Calculated properties

RuTaO₄ in Cmmm by r2SCAN meta-GGA -> heat of formation -2.14 eV/atom
La3CSb in P63/mmc by r2SCAN+rVV10 -> heat of formation -0.78 eV/atom
Ni₃ZnSi₂ in P6/mmm by r2SCAN meta-GGA -> heat of formation -0.41 eV/atom
MgCo2 in Fd-3m by MACE-MPA-0 (machine-learned potential) -> heat of formation -0.02 eV/atom
Ag5AlS4 in P-421c by r2SCAN+rVV10 -> heat of formation -0.37 eV/atom
Ni₃Fe₂(HPO₃)₄(SeO₃)₂·2H₂O in P1̄ by r2SCAN+U -> heat of formation -1.47 eV/atom
Zn₂In₃ in P3̄m1 by GGA-PBEsol -> heat of formation 0.11 eV/atom
BaCo₂Ga₂ in I4/mmm by GGA-PBEsol -> heat of formation -0.13 eV/atom
Ca₃LaSn₂ in Pmc2₁ by r2SCAN meta-GGA -> heat of formation -0.74 eV/atom
L12 Fe3Pt in Pm-3m by revPBE+D3 -> heat of formation -0.04 eV/atom
In2S3 in Cmc21 by r2SCAN+rVV10 -> heat of formation -0.75 eV/atom [experiment: In2S3 (I41/amd): formation enthalpy -356 kJ/mol]
CaAu₂Zn₃ in P6/mmm by r2SCAN meta-GGA -> heat of formation -0.48 eV/atom
Au₆CuPdIn₂ in P3m1, (2+2) SL by HSE06 hybrid DFT (remark: doubtful: it includes the strain energy of another functional's geometry) -> heat of formation -0.08 eV/atom
MnCr2O6 in P42/mnm by r2SCAN meta-GGA -> heat of formation -2.11 eV/atom
ordered Cd₀.₂₅Zn₀.₇₅Se in Pmn2₁ by r2SCAN+rVV10 -> heat of formation -0.80 eV/atom
Th2NiB10 in Pbam by r2SCAN meta-GGA -> heat of formation -0.64 eV/atom
LiGdAu2 in P63/mmc by r2SCAN meta-GGA -> heat of formation -0.74 eV/atom
RbLiCrO₄ in P31c by r2SCAN meta-GGA -> heat of formation -2.16 eV/atom
LiSrB₉O₁₅ in R3c by r2SCAN meta-GGA -> heat of formation -2.69 eV/atom
AcH₂F₆ in C2/m by r2SCAN meta-GGA -> heat of formation -2.71 eV/atom
MgZn₂In in Amm2 by r2SCAN meta-GGA -> heat of formation -0.03 eV/atom
PdInSn in Fmmm by r2SCAN meta-GGA -> heat of formation -0.37 eV/atom
Li₈CaZn₄ in I4/mmm by r2SCAN meta-GGA -> heat of formation -0.13 eV/atom
wurtzite-stannite Cu₂MgSiSe₄ by r2SCAN+rVV10 -> heat of formation -0.63 eV/atom
Ra₂PbSbO₆ in Fm3̄m by r2SCAN meta-GGA -> heat of formation -2.11 eV/atom
CaCuSn in Pnma by r2SCAN meta-GGA -> heat of formation -0.49 eV/atom
CsCl-type CsI in Pm3̄m by r2SCAN+rVV10 -> heat of formation -1.80 eV/atom [experiment: formation enthalpy -342 kJ/mol (298 K)]
Ti₂NbZn₃ in P4/mmm by HSE06 hybrid DFT (remark: doubtful: it includes the strain energy of another functional's geometry) -> heat of formation -0.13 eV/atom
Ruddlesden-Popper Ba₃Zr₂S₇ in P4₂/mnm by BLYP -> heat of formation -1.99 eV/atom
K₂TeF₂Cl₄ in I4/mmm by WC (remark: doubtful: it includes the strain energy of another functional's geometry) -> heat of formation -1.66 eV/atom
C20H15NO3 in P-1 by r2SCAN+rVV10 -> heat of formation -0.16 eV/atom
Rh₃Zn₂Sb in P3̄m1 by HSE06 hybrid DFT -> heat of formation -0.67 eV/atom